First-principles data

Task: estimate the the study of a defect (r2SCAN, along one configuration coordinate) result for a palladium-on-gallium substitution (Pd_{Ga}) in GaAl3N4 (Pm, no. 6).
Answer: FWHM of the defect emission band at 300 K 0.47 eV and Huang-Rhys factor of the defect 6.3

Q: What does the study of a defect (r2SCAN, along one configuration coordinate) give for an antimony-on-germanium substitution (Sb_{Ge}) in chalcopyrite MgGeP2?
A: The FWHM of the defect emission band at 300 K is 0.35 eV and the Huang-Rhys factor of the defect is 14.6.